DFT results

formula & symmetry & theory & result \\
\hline
In2PSb & P-3m1 & r2SCAN+D3(BJ) & cell volume V 287.1 Å³; number of formula units Z 3 \\
intermetallic LuCoGa$_5$ & P4/mmm, no. 123 & r²SCAN & volume of the unit cell 114.6 Å³; number of formula units Z 1 \\
Au$_2$S$_4$SiZn & I$\bar{4}$2m, no. 121 & PET-MAD-S 1.6 (machine-learned potential) & unit cell volume (Z = 2) 325.3 Å³ \\
intermetallic FeIr & Pm$\bar{3}$m, no. 221 & r²SCAN & unit cell volume (2 atoms) 26.74 Å³; volume per atom 13.37 Å³ \\
CrHgO$_8$Se$_2$ & C2/m, no. 12 & r²SCAN & cell volume V 343.4 Å³; number of atoms in the cell 24 \\
UReB$_3$ (uranium rhenium boride) & P6$_3$/mmc, no. 194 & SevenNet-l3i5 (machine-learned potential) & cell volume 114.1 Å³; number of formula units Z 2 \\
intermetallic La$_2$Tl & I4/mmm, no. 139 & GGA-PBE & cell volume V (12 atoms) 420.2 Å³ \\
Al$_4$Cr$_5$Se$_{12}$ (aluminum chromium selenide) & P2/m, no. 10 & r2SCAN+rVV10 & unit cell volume (21 atoms) 467.5 Å³ \\